compound  space group  theory  result
AlCs2F6In  #225  HSEsol  conventional cell volume (40 atoms) 715.2 Å³; volume per atom 17.88 Å³
scheelite-type GeHfO4  -  r2SCAN  volume of the conventional unit cell 247.9 Å³; number of formula units Z 4
Co2MnAl  P4/mmm  optB88-vdW  volume of the unit cell 45.83 Å³; number of formula units Z 1
La5RuTe2  #55  r²SCAN+rVV10  conventional cell volume (Z = 2) 490.2 Å³; volume per atom 30.64 Å³
Al2Co  #70  r2SCAN  unit cell volume 649.4 Å³; number of formula units Z 16
cubic LaAlO3  Pm-3m  PBEsol  volume of the conventional unit cell (5 atoms) 53.82 Å³
As5SbSn2  #42  PET-MAD-S 1.6 (machine-learned potential)  conventional cell volume 771.0 Å³; number of formula units Z 4
Ag4GeTe4  #63  r2SCAN  volume of the unit cell (Z = 4) 1043 Å³; volume per atom 28.98 Å³
AlIn2Sb3  #164  r2SCAN  unit cell volume 159.8 Å³; number of formula units Z 1
NiAs-type MoN  P63/mmc  PBE  cell volume (Z = 2) 40.23 Å³; volume per atom 10.06 Å³
BNaO4Zr  #82  MACE-MPA-0 (machine-learned potential)  unit cell volume (14 atoms) 200.8 Å³; volume per atom 14.34 Å³
Cl3Na  #19  r2SCAN  cell volume (16 atoms) 435.0 Å³
Bi2O2S  #164  TM  unit cell volume 92.03 Å³; number of formula units Z 1
CsKLi4Rb2Te4  #107  rev-vdW-DF2  cell volume V (24 atoms) 770.4 Å³
Rb2Ga2Sb2Se  C2/m  r²SCAN+rVV10  unit cell volume (14 atoms) 461.3 Å³; volume per atom 32.95 Å³
HfVSi  I4/mmm  r2SCAN  conventional cell volume 190.3 Å³; number of atoms in the cell 12
CSi  #187  non-SCC DFTB (tight binding)  volume of the unit cell 23.26 Å³; number of atoms in the cell 2
Fe6Ge4Sc  #166  r2SCAN  conventional cell volume (hexagonal axes) 449.1 Å³; number of atoms in the cell 33; volume per atom 13.61 Å³
γ-N3Nb4  #139  PBEsol  cell volume V (Z = 2) 163.0 Å³
Eu4Sb2O  I4/mmm  r²SCAN+rVV10  unit cell volume 391.7 Å³; number of formula units Z 2; volume per atom 27.98 Å³
LaNbO8Si2  #119  PBE  conventional cell volume 291.0 Å³; number of formula units Z 2
BiNbO4  P2/c  r2SCAN  conventional cell volume 158.6 Å³; number of formula units Z 2
GaS4V  #65  PBEsol  volume of the conventional unit cell 219.6 Å³; number of formula units Z 2
HgTe2Zn  #160  LDA  unit cell volume (hexagonal axes) 363.3 Å³; number of atoms in the cell 12; volume per atom 30.28 Å³